{"compound": "Ta2N3", "space_group": "P-4m2, No. 115", "system": "element: N, at: M", "method": "PBEsol, harmonic", "PBEsol rms displacement of N along one axis at 298 K [Å]": 0.056}